According to r²SCAN, 155Gd Mössbauer spectroscopy of monoclinic GdNaO12P4 (P2_1/c) has an isomer shift against a source in SmPd3 (Gd) of 0.62 mm/s, a quadrupole coupling (Gd) of 4.88 mm/s, a field gradient Vzz (Gd) of 11.1 ×10²¹ V/m² and a field gradient's asymmetry (Gd) of 0.64.
At the r2SCAN+rVV10 level, 155Gd Mössbauer spectroscopy of rhombohedral EuGdSe2 (R-3m) shows an isomer shift against a source in SmPd3 (Gd) of 0.67 mm/s, a quadrupole coupling (Gd) of -0.14 mm/s, a field gradient Vzz (Gd) of -0.31 ×10²¹ V/m² and a field gradient's asymmetry (Gd) of 0.00.